{"compound": "CdHgZn2Se3Te", "space_group": "P1", "method": "BEEF-vdW", "cell volume (8 atoms) [Å³]": 231.1, "volume per atom [Å³]": 28.89}
{"compound": "Pb4SSe2Te", "space_group": "R3m", "method": "HSE", "cell volume (hexagonal axes) [Å³]": 716.5, "number of formula units Z": 3, "volume per atom [Å³]": 29.85}